diamond-cubic Si, calcium hopping between interstitial positions, charge state +2
functional: r²SCAN
migration barrier for 3D percolation: 1.60 eV

CsCdPO₄ (P2₁, No. 4)
functional: r²SCAN
K0: 31 GPa

Cmcm Y3Ge4(001) on Cmc21 Ge2ON2(100)
functional: r²SCAN+rVV10
remark: this method failed a lab check: work of separation
ideal work of separation: 3.16 J/m^2

(201)-oriented Sc₂MgSi₂ surface (P4/mbm, No. 127), outermost layer Si, subsurface Sc
functional: r²SCAN
mean of the two principal surface stresses (tension positive): 1.0 N/m

a-SiO<sub>2</sub>–Al<sub>2</sub>O<sub>3</sub>–CaO (75.4 mol% SiO<sub>2</sub>, 9.3 mol% Al<sub>2</sub>O<sub>3</sub>, 15.3 mol% CaO)
functional: r²SCAN+rVV10
remark: a learned potential made the glass
κ_min (Cahill-Pohl, 300 K): 1.0 W/(m·K)
high-T Cahill-Watson-Pohl minimum thermal conductivity: 1.2 W/(m·K)
longitudinal sound velocity: 5.71 km s⁻¹
shear wave velocity: 3.36 km s⁻¹

BaCaVO(PO4)2 (P21/c)
functional: HSE06
computed Eg^dir: 4.03 eV

In₂Ga₃Sb₃As₂ (R3m, No. 160)
functional: PBEsol
K0: 52 GPa

Sr₃SeO₆ (P2₁/c, No. 14), at 300 K
functional: r²SCAN
50% thermal conductivity accumulation frequency: 60 1/cm
90% thermal conductivity accumulation frequency: 217 1/cm

NiAg₄ (Immm, No. 71), on the lattice of AuAg4
functional: PBEsol
Debye temperature from elastic constants: 206.6 K

Pt₂CoAl (I4/mmm, No. 139)
functional: r²SCAN
average Pt Bader charge: -1.28 e
average Co Bader charge: 0.43 e
average Al Bader charge: 2.14 e

(110)-oriented Cu₃Ge surface (Pm3̄m, No. 221)
functional: r²SCAN
electron work function: 4.68 eV
expt.: Cu3Ge (ε1, orthorhombic, Pmmn): work function = 4.47 eV (film, epitaxial on c-plane sapphire, average, calibrated against HOPG, KPFM)

BaMoO₄ (I4₁/amd, No. 141), positive charge carriers (holes)
functional: HSE06 with spin–orbit coupling
Seebeck coefficient S at T = 300 K and doping concentration 1e+18 cm⁻³: 781 uV/K
Seebeck coefficient S at T = 300 K and doping concentration 1e+19 cm⁻³: 583 uV/K
Seebeck coefficient S at T = 300 K and doping concentration 1e+20 cm⁻³: 385 uV/K
Seebeck coefficient S at T = 300 K and doping concentration 1e+21 cm⁻³: 192 uV/K

MnReIr₈ (P4/m, No. 83), spins up-up-down
functional: MS1
maximum site-projected spin moment: 3.168 μ_B

hexagonal NbSe₂(0001) on orthorhombic RuSb₂(110)
functional: r²SCAN+rVV10
shortest nearest-neighbour distance across the interface: 2.71 Å
dipole-induced potential shift at the interface: 1.37 eV

PtGeSe (Pca2₁, No. 29)
functional: r²SCAN
elastic modulus c44: 62.7 GPa
elastic modulus c55: 65.8 GPa
elastic modulus c66: 63.7 GPa

AgSeS (R3m, No. 160)
functional: r²SCAN
ε2^inter(0.5 eV): 12
ε2^inter(0.75 eV): 5.7
ε2^inter(1 eV): 2.1
ε2^inter(1.25 eV): 3.9
ε2^inter(1.5 eV): 5.3
ε2^inter(2 eV): 3.2

FrPN₂ (C2/c, No. 15)
functional: r²SCAN
cell volume per atom: 20.8 Å³/atom

TiSi₂C₃ (P3m1, No. 156), -1% uniaxial strain along [0001]
functional: HSE06
computed VBM–CBM gap: 2.08 eV

In2Al5As6Bi (R3m)
functional: PET-OMAD-S (machine-learned potential)
remark: without LO-TO splitting
highest-frequency Γ mode without LO–TO splitting: 364 1/cm

BiCoSe (P2₁3, No. 198), point defect O_Se, in the growth that favours it most
functional: r²SCAN with HSE06 band edges
defect formation enthalpy with the Fermi energy at midgap: 1.98 eV

Rb₂NbBr₄Cl₂ (I4/mmm, No. 139)
functional: HSE06
largest unsigned sphere-projected magnetic moment among niobium sites: 0.62 μ_B

amorphous Ni-Al-Nb-W (22 at.% Al, 12 at.% Nb and 7 at.% W, balance Ni)
functional: r²SCAN
remark: a learned potential made the glass; some cells are partly ordered
ρ: 8.55 g/cm^3

SnTa₂O₆ (C2/c, No. 15), positive charge carriers (holes)
functional: r²SCAN with spin–orbit coupling
maximum PF/τ at 300 K: 7.6 ×10¹⁰ W/(m K² s)
maximum PF/τ at 600 K: 15 ×10¹⁰ W/(m K² s)
maximum PF/τ at 900 K: 20 ×10¹⁰ W/(m K² s)

B2 RuAl
functional: PET-OMAD-S (machine-learned potential)
longitudinal wave velocity of the polycrystalline aggregate: 6.453 km s⁻¹
S-wave velocity of the polycrystalline material: 3.499 km s⁻¹
Debye temperature from elastic constants: 492.4 K

Li₂CdSiS₄ (Pmn2₁, No. 31)
functional: r²SCAN
average phonon frequency of the Li atoms: 335 1/cm
average phonon frequency of the Cd atoms: 95 1/cm
average phonon frequency of the Si atoms: 394 1/cm
average phonon frequency of the S atoms: 248 1/cm

Mg₂STe (R3m, No. 160)
functional: PBEsol
cell volume per atom: 27.5 Å³/atom

FeRhSi2 (P4/mmm)
functional: MACE-MPA-0 (machine-learned potential)
cell volume per atom: 11.7 Å³/atom

BaLa₂CoS₅ (I4/mcm, No. 140)
functional: r²SCAN
mean Ba on-site force constant: 44 N/m
mean La on-site force constant: 113 N/m
mean Co on-site force constant: 149 N/m
mean S on-site force constant: 97 N/m

AcCuIO₆ (C2, No. 5)
functional: r²SCAN
electron DOS effective mass: 8.6 m_e
effective density of states in the conduction band at 300 K: 6.3e+20 cm^-3
E(next same-spin CB) − E(lowest CB): 1.37 eV
energy distance to the bottom of the conduction band of opposite spin: 0.71 eV
effective hole mass: 9.2 m_e
hole density-of-states effective mass: 6.4 m_e

BaCuSi₂P₃ (P2₁/m, No. 11), point defect v_Si, in the growth that favours it most
functional: r²SCAN with HSE06 band edges
remark: further charges may be stable
defect formation enthalpy with the Fermi energy at midgap: 1.89 eV

(100)-oriented RuWO₅ surface (Pmma, No. 51), 3.8 Å film
functional: HSE03
remark: doubtful: the k-mesh, or the interpolation on it, may be too coarse
electron work function: 4.81 eV

HfMn₆Ge₆ (P6/mmm, No. 191)
functional: r²SCAN
magnetic moment: 0.00 μ_B/atom